First-principles data

Crystal; Method; Remark; Result
SrCN₂(011̄2) (R3̄m) covered by NaScO₂(0001) (R3̄m); r²SCAN+rVV10; -; "work of separation 0.77 J m⁻²; shortest interatomic distance across the interface 2.32 angstrom; interface dipole -2.39 eV"
P63/mmc Pt2B(0001) on F-43m ZnS(110); r²SCAN+rVV10; this method failed a lab check: work of separation; work of separation 1.50 J m⁻²
AlInP₂(100) (P4̄m2) [zincblende (110)] covered by SrAu₂O₄(110) (I4₁/a); r²SCAN+rVV10; -; "work of separation 2.61 J m⁻²; shortest interatomic distance across the interface 1.56 angstrom; interface dipole 0.286 eV"
MgSc₂S₄(100) (Fd3̄m) covered by LiBr(100) (Fm3̄m); r²SCAN+rVV10; -; "work of separation 0.176 J m⁻²; shortest interatomic distance across the interface 2.48 angstrom; interface dipole -0.744 eV"
zinc blende-type SiC(110)–Ce(001) interface; r²SCAN+rVV10; this method failed its lab check; "work of separation 3.31 J m⁻²; work of adhesion (limited to the metal's work of cohesion) 2.92 J m⁻²; θ_c 0 °"
AlInN₂(110) (Pmc2₁) [wurtzite (10-10)] covered by Ag₂BaGeS₄(100) (I4̄2m); r²SCAN+rVV10; -; "work of separation 0.974 J m⁻²; shortest interatomic distance across the interface 1.92 angstrom; interface dipole 0.730 eV"
AlInP₂(001) (P4̄m2) [zincblende (100)] covered by SrZn₂P₂(101̄1) (P3̄m1); r²SCAN+rVV10; -; "work of separation 0.92 J m⁻²; shortest interatomic distance across the interface 2.47 angstrom; interface dipole -0.64 eV"
BaTe₂(112) (I4/mcm) covered by SrF₂(110) (Fm3̄m); r²SCAN+rVV10; -; "work of separation 0.538 J m⁻²; shortest interatomic distance across the interface 2.62 angstrom; interface dipole -1.72 eV"
WO₃(001) (P4/nmm) covered by PtIn₂(111) (Fm3̄m); r²SCAN+rVV10; this method failed a lab check: work of separation; work of separation 0.68 J m⁻²
F-43m TiNiSn(110) on Pnma Sb2Se3(100); r²SCAN+rVV10; -; "work of separation 1.74 J m⁻²; shortest interatomic distance across the interface 2.29 angstrom; interface dipole -0.38 eV"
InSb(110) (F4̄3m) covered by CaSnF₆(011̄2) (R3̄); r²SCAN+rVV10; -; "work of separation 0.27 J m⁻²; shortest interatomic distance across the interface 2.25 angstrom; interface dipole 0.14 eV"
P4/mmm MnIr(101) on P63mc BeO(10-10); r²SCAN+rVV10; this method failed a lab check: work of separation; work of separation 1.98 J m⁻²